* HfSbTe (space group Immm), temperature: 300, mass of: Te, mass: 19.0: Boltzmann equation in the hybrid HSE06, with Te's mass set to 19 (remark: without scattering by electrons; metallic, and in good metals electrons carry most of the heat; the lattice part leaves out scattering by electrons, so may be too high) HSE06 phonon thermal conductivity in the b direction at 300 K from Boltzmann transport theory with one element's mass artificially altered 15.11 W/m·K, HSE06 phonon thermal conductivity in the c direction at 300 K from the Boltzmann transport equation with the mass of one atomic species changed 10.07 W/m·K